Calculated properties

rhombohedral Zr2C in R-3m
functional: vdW-DF-cx
cell volume V (hexagonal axes): 151.6 Å³
number of atoms in the cell: 9
volume per atom: 16.84 Å³